DFT results

r²SCAN predicts that cesium rhenium fluoride (CsReF₈) [P4/nmm] has an avg. on-site spring constant k of Cs of 30 N/m, an avg. on-site spring constant k of Re of 987 N/m and an avg. on-site spring constant k of F of 188 N/m.